Simulation summary

According to GGA-PBE, B11 TiAg (P4/nmm) has a unit cell volume of 69.92 Å³ and a number of atoms in the cell of 4.
According to HSE, Hg4MgS5 (R-3m) has a cell volume (hexagonal axes) of 609.2 Å³ and a number of formula units Z of 3.
At the PET-OMat-S (machine-learned potential) level, Mo2RhCo5 (Amm2, orthorhombic) shows a conventional cell volume of 192.2 Å³ and a number of formula units Z of 2.
According to PET-MAD-S 1.6 (machine-learned potential), FrKScAgCl6 (F-43m, cubic) has a unit-cell volume of 1127 Å³ and a number of formula units Z of 4.
According to LDA, In4SeS3 (P3m1, trigonal) has a conventional cell volume of 205.6 Å³ and a number of formula units Z of 1.
At the GGA-PBE level, YAlO3 (yttrium orthoaluminate) (R-3c, rhombohedral) shows a unit cell volume (hexagonal axes) of 311.0 Å³, a number of atoms in the cell of 30 and a volume per atom of 10.37 Å³.
At the r2SCAN+rVV10 level, KCuMnCl6 (P312, trigonal) shows a unit-cell volume (9 atoms) of 227.0 Å³.
At the r2SCAN+rVV10 level, BaZnOTe (P63mc) shows a cell volume of 202.7 Å³, a number of atoms in the cell of 8 and a volume per atom of 25.34 Å³.
At the HSE level, HgGaON (Pca21) shows a unit cell volume (16 atoms) of 223.2 Å³.
At the GGA-PBEsol level, Hg4STe3 (Pmm2, orthorhombic) shows a unit cell volume of 257.1 Å³, a number of formula units Z of 1 and a volume per atom of 32.14 Å³.
At the PBEsol+U level, ThLa (Pm-3m) shows a volume of the conventional unit cell (Z = 1) of 63.87 Å³.
According to BEEF-vdW, BaAu2HfSe3S (P1, triclinic) has a unit cell volume of 241.8 Å³ and a number of formula units Z of 1.
According to MACE-MPA-0 (machine-learned potential), Ga3BAs4 (P-43m) has a cell volume of 168.9 Å³, a number of atoms in the cell of 8 and a volume per atom of 21.11 Å³.
At the SCAN level, GaB2N2P (I-4m2, tetragonal) shows a cell volume of 115.1 Å³, a number of atoms in the cell of 12 and a volume per atom of 9.589 Å³.
According to HSE, ordered Mg0.2Cd0.8O (I4/m, tetragonal) has a unit cell volume of 249.4 Å³, a number of atoms in the cell of 20 and a volume per atom of 12.47 Å³.
According to r²SCAN, Zn4In2Ga5 (C2/m, monoclinic) has a unit cell volume of 417.3 Å³, a number of formula units Z of 2 and a volume per atom of 18.97 Å³.
According to SCAN+rVV10, TaNi3 (Fmmm, orthorhombic) has a unit cell volume of 188.5 Å³ and a number of formula units Z of 4.
At the MACE-MPA-0 (machine-learned potential) level, InPbAl4 (P2/m, monoclinic) shows a unit cell volume (6 atoms) of 129.7 Å³ and a volume per atom of 21.61 Å³.
At the r²SCAN level, Mg2ZnSi3N6 (Cm, monoclinic) shows a conventional cell volume (24 atoms) of 255.9 Å³.
According to MACE-MPA-0 (machine-learned potential), Zn2NiSi (P6_3/mmc, hexagonal) has a unit cell volume (Z = 2) of 109.0 Å³ and a volume per atom of 13.62 Å³.
At the SevenNet-l3i5 (machine-learned potential) level, V3CrN4 (R-3m, rhombohedral) shows a conventional cell volume (hexagonal axes, Z = 3) of 212.7 Å³.
At the revTPSS level, MgZr2Mo (P4/mmm, tetragonal) shows a unit-cell volume (4 atoms) of 80.75 Å³.
According to r²SCAN, CaLaCo2N2 (P-4m2, tetragonal) has a volume of the unit cell (6 atoms) of 93.84 Å³.
At the r2SCAN+D4 level, Ag8SiS6 (Pna21) (remark: it relaxed far from the starting structure) shows a cell volume V of 1165 Å³ and a number of formula units Z of 4.
According to r2SCAN+rVV10, CaSb3 (C2/m, monoclinic) has a conventional cell volume of 477.6 Å³, a number of atoms in the cell of 16 and a volume per atom of 29.85 Å³.
At the r²SCAN level, PdInAu2Sn2 (R3m, rhombohedral) shows a unit-cell volume (hexagonal axes) of 405.6 Å³, a number of atoms in the cell of 18 and a volume per atom of 22.53 Å³.
At the GGA-PBEsol level, InGa4P4Sb (R3m, rhombohedral) shows a cell volume V (hexagonal axes) of 683.0 Å³ and a number of formula units Z of 3.
According to r²SCAN, YAlAs2 (P3m1) has a volume of the unit cell of 112.7 Å³ and a number of formula units Z of 1.
According to GGA-PBEsol, In2Ga3AlN6 (Cm, monoclinic) has a unit cell volume (24 atoms) of 299.7 Å³.
According to r2SCAN+U, NiTaO4 (I41md) has a conventional cell volume (Z = 4) of 257.5 Å³.
At the r²SCAN level, Ge9O17 (P2_1, monoclinic) shows a unit cell volume of 510.1 Å³ and a number of atoms in the cell of 52.
At the r²SCAN level, MgAl2SiAs4 (I-4, tetragonal) shows a volume of the conventional unit cell (Z = 2) of 370.1 Å³.